Calculated properties

We ran PET-OMAD-S (machine-learned potential) on BaB6 [Pm-3m] and found that its volume of the unit cell (Z = 1) is 76.61 Å³.

We ran r2SCAN+rVV10 on Li3AlSb2 [Cmce] and found that its volume of the unit cell (Z = 8) is 1075 Å³.

When HgZn4SSe4 [R3m] is calculated with GAM, the volume of the unit cell (hexagonal axes, 30 atoms) is 763.4 Å³.

When Ni$_{2}$Pd [P2/m, monoclinic] is calculated with DFT-r2SCAN, the volume of the unit cell is 73.56 Å³, the number of formula units Z is 2 and the volume per atom is 12.26 Å³.